Computed values

With PET-OMAD-S (machine-learned potential), we obtain for barium gold arsenide (Ba2AuAs) (space group R-3m) a unit cell volume (hexagonal axes) of 431.5 Å³ and a number of atoms in the cell of 12. Calculations on WHfSi2O8 (space group Imm2) with r2SCAN meta-GGA yield a unit cell volume (Z = 2) of 234.4 Å³. With SevenNet-0 (machine-learned potential), we obtain for neodymium iron silicide (NdFeSi3) (space group I4mm) a unit cell volume (10 atoms) of 166.1 Å³ and a volume per atom of 16.61 Å³. Calculations on Fe2GeO5 (space group Cmcm) with GGA-PBEsol yield a unit cell volume of 345.9 Å³ and a number of formula units Z of 4. With PET-OMAD-S+D3(BJ) (machine-learned potential), we obtain for AlB2As3 (space group P-3m1) a unit cell volume of 187.8 Å³ and a number of atoms in the cell of 12. Calculations on AlB5P6 (space group Amm2) with DFT-LDA yield a unit cell volume (24 atoms) of 392.6 Å³. With r2SCAN meta-GGA, we obtain for YTlSSe (space group P63mc) a unit cell volume of 221.4 Å³, a number of formula units Z of 2 and a volume per atom of 27.67 Å³. Calculations on intermetallic Hf5Cr (space group Cmmm) with r2SCAN meta-GGA yield a unit cell volume (12 atoms) of 244.8 Å³ and a volume per atom of 20.40 Å³. With CHGNet 0.3.0 (machine-learned potential), we obtain for SbFeO3 (space group Pm) (remark: not the ground state) a unit cell volume (Z = 1) of 69.66 Å³. With r2SCAN meta-GGA, we obtain for AuAl (space group P213) a unit cell volume of 132.3 Å³ and a number of formula units Z of 4. With GGA-PBEsol, we obtain for magnesium zinc oxide (MgZn4O5) (space group R-3m) a unit cell volume (hexagonal axes) of 288.9 Å³ and a number of formula units Z of 3. Calculations on intermetallic YAg (space group Cmcm) with AM05 yield a unit cell volume of 190.0 Å³ and a number of atoms in the cell of 8. With r2SCAN meta-GGA, we obtain for half-Heusler LiMgAs a unit cell volume (Z = 4) of 233.4 Å³ and a volume per atom of 19.45 Å³. Calculations on strontium phosphide (SrP) (space group C2/m) with GGA-PBEsol yield a unit cell volume (Z = 8) of 480.2 Å³ and a volume per atom of 30.01 Å³. With DFT-LDA, we obtain for KAuC2 (space group P42/mmc) a unit cell volume (Z = 2) of 177.5 Å³. Calculations on magnesium bismuth antimonide (Mg3BiSb) (space group P21/m) with r2SCAN+rVV10 yield a unit cell volume of 295.8 Å³ and a number of formula units Z of 2.